Simulation summary

* Nb₂VN₃ [P6̄m2]: DFT (PBEsol) cell volume 119.2 Å³, number of atoms in the cell 12
* trigonal Se [P3121]: MACE-MPA-0 (machine-learned potential) unit cell volume 96.44 Å³, number of atoms in the cell 3
* ScNbPt₂Sn₂ [Pmn2₁]: r2SCAN meta-GGA unit cell volume (12 atoms) 249.8 Å³
* Sr₅Bi₃N [I4/mcm]: r2SCAN+rVV10 cell volume (36 atoms) 1204 Å³, volume per atom 33.44 Å³
* TaAl [I41/amd]: mBEEF unit-cell volume 129.8 Å³, number of atoms in the cell 8
* Y₄InSe₃ [Cmmm]: r2SCAN+rVV10 cell volume (Z = 2) 403.4 Å³
* ScAsO₃ [R3m]: DFT-LDA volume of the conventional unit cell (hexagonal axes, Z = 3) 207.5 Å³
* CdTeMoO6 [P-421m]: PBE+D3(BJ) volume of the unit cell (18 atoms) 254.7 Å³, volume per atom 14.15 Å³
* ordered Cd₀.₅Hg₀.₂₅Zn₀.₂₅Te [Pm]: DFT (PBEsol) cell volume (8 atoms) 260.7 Å³, volume per atom 32.59 Å³
* Sc₆Pd₂Ga₃Sn [I4mm]: r2SCAN meta-GGA volume of the unit cell 460.0 Å³, number of formula units Z 2, volume per atom 19.17 Å³
* Ag₂HfP₂ [P3̄m1]: PET-MAD-S 1.6 (machine-learned potential) unit cell volume (Z = 1) 91.65 Å³, volume per atom 18.33 Å³
* Fe₈Ga₇BTe₈O₄₈ [P3]: HSE06 hybrid DFT cell volume (Z = 1) 757.4 Å³
* CsRbPdSe₂ [Imm2]: r2SCAN meta-GGA volume of the conventional unit cell 312.9 Å³, number of atoms in the cell 10
* KMg₄P₃ [P4/mmm]: DFT (PBEsol) unit-cell volume (8 atoms) 186.6 Å³
* half-Heusler TiNiSn: rVV10 volume of the conventional unit cell 213.6 Å³, number of formula units Z 4
* GeCO₄ [P1]: MACE-MPA-0 (machine-learned potential) cell volume V 158.0 Å³, number of formula units Z 2, volume per atom 13.17 Å³
* SrSnS₂ [Pm]: DFT-LDA unit cell volume (4 atoms) 99.42 Å³, volume per atom 24.86 Å³
* Cu₄TiS₄ [I4̄2m]: PET-OMAD-S (machine-learned potential) unit-cell volume (Z = 2) 299.9 Å³
* SmMgAl₄ [F4̄3m]: r2SCAN meta-GGA cell volume V (Z = 4) 477.6 Å³, volume per atom 19.90 Å³
* α-PbO2-type GeO₂: r2SCAN meta-GGA volume of the unit cell (12 atoms) 109.6 Å³
* Ca2ScBiO6 [P21/c]: r2SCAN meta-GGA unit cell volume (Z = 2) 257.1 Å³
* CdNi₂F₈ [I422]: PBE+U unit cell volume 289.3 Å³, number of formula units Z 2
* Sb3O7F [Cmmm]: DFT (PBE) unit cell volume 273.9 Å³, number of atoms in the cell 22
* La₂Rh₄SnSb₃ [P4mm]: r2SCAN meta-GGA unit cell volume (10 atoms) 218.8 Å³